Computed values

Cs₂In₃ (I4/mmm) was studied in r²SCAN+rVV10, where its G equals 14 GPa and its elastic modulus (E) equals 34 GPa.
ScRu₂Pd₂Al₃ (R3m) was studied in DFT (r2SCAN), where its G equals 82 GPa and its elastic modulus (E) equals 213 GPa.
PbFCl-type YSF was studied in DFT-PBE, where its G equals 54 GPa and its elastic modulus (E) equals 137 GPa.
Zn3InGaO6 (R3m) was studied in DFT (r2SCAN), where its G equals 54 GPa and its elastic modulus (E) equals 147 GPa.
Within r²SCAN+rVV10, Li3Ag9Au4Te8 (C2) is found to have a G of 14 GPa and an elastic modulus (E) of 38 GPa.
OsSi2 (C2/m) was studied in DFT (r2SCAN), where its G equals 148 GPa and its elastic modulus (E) equals 363 GPa.
UCo₂B₂ (I4/mmm) (without spin polarization) was studied in DFT (r2SCAN), where its G equals 120 GPa and its elastic modulus (E) equals 301 GPa.
L10 FeNi was studied in DFT (r2SCAN), where its G equals 83 GPa and its elastic modulus (E) equals 219 GPa.